{"compound": "monoclinic V(PO₄)Cl", "space_group": "C2/c", "method": "r2SCAN+U", "valence-band separation Ev1 − Ev2 within the VBM spin channel [eV]": 0.00}
{"compound": "rhombohedral La₂AsTe", "space_group": "R3̄m", "system": "(112̄0)-plane biaxial strain: +1%, cell clamped out of plane", "method": "DFT-r2SCAN", "electronic DOS in a window of about ±0.2 eV centered on the Fermi energy [states/eV per atom]": 0.452, "mean carrier speed at the Fermi energy [10⁵ m/s]": 5.239, "strain energy [meV atom⁻¹]": 2.870, "mean biaxial stress (tension positive) [GPa]": 1.405}
{"compound": "tetragonal Hf₃Ga₂", "space_group": "P4/mbm", "system": "+2% isotropic strain within the (001) plane", "method": "DFT-PBEsol", "electronic DOS in a window of about ±0.2 eV centered on the Fermi energy [states/eV per atom]": 0.959, "mean biaxial stress (tension positive) [GPa]": 1.118}
{"compound": "orthorhombic Ti₃C₂N", "space_group": "Immm", "method": "DFT-r2SCAN", "phonon-limited resistivity at 300 K along the most conductive direction (r2SCAN) [uOhm cm]": 12.28, "ratio of the largest to the smallest principal resistivity calculated with r2SCAN": 1.17, "ρph(77 K) from Ziman's formula with r2SCAN [uOhm cm]": 0.57, "r2SCAN relative temperature coefficient of the electron-phonon resistivity, d(ln ρ)/dT, at 300 K [% per K]": 0.518, "Drude momentum relaxation time at T = 300 K calculated with r²SCAN [fs]": 12.7, "ħω_p (r²SCAN) [eV]": 5.40}
{"compound": "orthorhombic Ca₃Fe₂B₄C₄AsP", "space_group": "Aea2", "method": "DFT-PBEsol", "formation energy from the elements [eV atom⁻¹]": -0.48}
{"compound": "rhombohedral SrAgSBr", "space_group": "R3̄m", "method": "r2SCAN + SOC", "r2SCAN band gap with spin-orbit coupling [eV]": 2.09}
{"compound": "trigonal Sm₂O₂(CN₂)", "space_group": "P3̄m1", "method": "DFT-r2SCAN", "in-plane (ab) electron effective mass [m_0]": 0.71, "electron effective mass along [001] [m_0]": 1.5}
{"compound": "orthorhombic YBiO₃", "space_group": "Pnma", "system": "iron-for-yttrium substitution (Fe_Y), in the growth regime where the defect forms most readily", "method": "r2SCAN with HSE06 band edges", "remark": "further charges may be stable", "midgap formation energy [eV]": 1.21}
{"compound": "hexagonal DyRh₃B₂", "space_group": "P6/mmm", "system": "(0001) slab, terminated by half a layer of DyB₂ over 3 Rh", "method": "DFT-r2SCAN", "scalar surface stress ½ Tr f (positive if tensile) [N/m]": -2.2}
{"compound": "bixbyite In2O3", "space_group": "Ia-3", "system": "F on O's site next to a vacancy of In", "method": "DFT-r2SCAN", "metastable acceptor ionization energy (0/-1) [eV]": 1.00, "metastable (-1/-2) defect level above the top of the valence band [eV]": 0.99}
{"compound": "Pd3GaSn", "space_group": "P21/m", "method": "DFT-r2SCAN", "electric field gradient Vzz at Ga [×10²¹ V/m²]": -5.09, "quadrupole asymmetry parameter for gallium": 0.95, "absolute value of eQV_zz/h at the gallium nucleus [MHz]": 21.0, "position of the highest-frequency peak in the gallium NQR spectrum [MHz]": 12.0, "electric field gradient Vzz at Sn [×10²¹ V/m²]": -12.3, "quadrupole asymmetry parameter for tin": 0.10}
{"compound": "hexagonal TaIrAl", "space_group": "P6̄2m", "method": "DFT-r2SCAN", "remark": "metallic, and in good metals electrons carry most of the heat", "electronic thermal conductivity LσT at 300 K (Wiedemann–Franz) [W/(m·K)]": 10, "B/G": 2.26, "longitudinal wave speed cL [km s⁻¹]": 5.12, "shear sound velocity [km s⁻¹]": 2.70, "Debye velocity [km s⁻¹]": 3.02, "Debye temperature [K]": 360, "amorphous limit of the lattice thermal conductivity [W/(m·K)]": 0.94}